DFT results

formula & space group & system & method & Sommerfeld coefficient [mJ/(mol K²)] \\
\hline
CoZn$_{3}$ & No. 139 & fixed CoNi$_{3}$ cell & PBEsol+DMFT & 4.872 \\